Task: estimate the r2SCAN result for Au3WTi4 (P4/mmm, #123).
Answer: net spin magnetisation including spin-orbit coupling 2.81 μB per formula unit

Q: What does r2SCAN give for Mg2Na2IO6 (C2/m, #12)?
A: The net spin magnetisation including spin-orbit coupling is 0.99 μB per formula unit.